Calculated properties

r²SCAN+rVV10 run on C19H11BrN2O3 (P-1) finished: distance to the next valence band = 0.05 eV
r²SCAN+rVV10 run on Ba4TeSe3 (Pmmm) finished: distance to the next valence band = 0.00 eV
DFT-r2SCAN run on Sr2DySbO6 (P21/c) finished: distance to the next valence band = 0.00 eV
r²SCAN+rVV10 run on triclinic C4H16N10O6Se (P-1, No. 2) finished: distance to the next valence band = 0.02 eV
r²SCAN+rVV10 run on TlPaS3 (R-3) finished: distance to the next valence band = 0.68 eV
r²SCAN+rVV10 run on Ba2Ca2P2O (I4/mmm) finished: distance to the next valence band = 0.00 eV
DFT-r2SCAN run on monoclinic PtSnO4 (P2/m, No. 10) finished: distance to the next valence band = 0.91 eV
DFT-r2SCAN run on monoclinic Sr2LaNbO6 (P21/c, No. 14) finished: distance to the next valence band = 0.00 eV
DFT-r2SCAN run on CaTiF6 (R-3) finished: distance to the next valence band = 0.00 eV
DFT-r2SCAN run on orthorhombic ordered Ba0.5Sr1.5Si (Pmc21, No. 26) finished: distance to the next valence band = 0.16 eV
DFT-r2SCAN run on monoclinic ordered TiPdSn0.5Ge0.5 (Pm, No. 6) finished: distance to the next valence band = 0.00 eV
r²SCAN+rVV10 run on RbHI (C2/m) finished: distance to the next valence band = 0.05 eV
r²SCAN+rVV10 run on hexagonal CsLuTe2 (P63/mmc, No. 194) finished: distance to the next valence band = 0.00 eV
r²SCAN+rVV10 run on monoclinic C10H8Cl2N2S2Sn (C2/c, No. 15) finished: distance to the next valence band = 0.00 eV
r²SCAN+rVV10 run on C22H14Cl2O (Pc) finished: distance to the next valence band = 0.00 eV
DFT-r2SCAN run on tetragonal Sc2P3N7 (P-421m, No. 113) finished: distance to the next valence band = 0.00 eV
r²SCAN+rVV10 run on cubic Cs2KLuI6 (Fm-3m, No. 225) finished: distance to the next valence band = 0.00 eV
r²SCAN+rVV10 run on rhombohedral Bi2Ge3Te6 (R-3m, No. 166) finished: distance to the next valence band = 0.07 eV
r²SCAN+rVV10 run on orthorhombic FrRbSb3 (Fmmm, No. 69) finished: distance to the next valence band = 0.76 eV
DFT-r2SCAN run on trigonal Zn3SnS2F6 (P-3m1, No. 164) finished: distance to the next valence band = 0.00 eV
r²SCAN+rVV10 run on monoclinic RbSbP2S6 (P21, No. 4) finished: distance to the next valence band = 0.04 eV
DFT-r2SCAN run on rhombohedral PbNb2O6 (R3, No. 146) finished: distance to the next valence band = 0.21 eV
r²SCAN+rVV10 run on orthorhombic Sr3AcSb2N (Immm, No. 71) finished: distance to the next valence band = 0.33 eV
DFT-r2SCAN run on orthorhombic Sr2AcTaN4 (Pmn21, No. 31) finished: distance to the next valence band = 0.15 eV
DFT-r2SCAN run on K2Cd(SeO4)2·2H2O (P-1) finished: distance to the next valence band = 0.01 eV
r²SCAN+rVV10 run on trigonal NaAgSnBr6 (P312, No. 149) finished: distance to the next valence band = 0.00 eV
r²SCAN+rVV10 run on BaCaMgCl6 (P-31c) finished: distance to the next valence band = 0.00 eV
r²SCAN+rVV10 run on KTl3Cl4 (Cmmm) finished: distance to the next valence band = 1.23 eV
DFT-r2SCAN run on SrPH (P21/m) finished: distance to the next valence band = 0.00 eV
r²SCAN+rVV10 run on rhombohedral BaAcPSe (R3m, No. 160) finished: distance to the next valence band = 0.00 eV
DFT-r2SCAN run on cubic Pd2Sc2O7 (Fd-3m, No. 227) finished: distance to the next valence band = 0.00 eV
DFT-r2SCAN run on orthorhombic CeRh2O5 (Pnma, No. 62) finished: distance to the next valence band = 0.00 eV